DFT results

Task: estimate the DFT-PBEsol result for Ba₂LaBiO₆ (barium lanthanum bismuth oxide) (No. 225).
Answer: formation energy -2.46 eV/atom

Task: estimate the DFT (r2SCAN) result for intermetallic BaAu (No. 62).
Answer: average on-site force constant of Ba 47 N/m and average on-site force constant of Au 33 N/m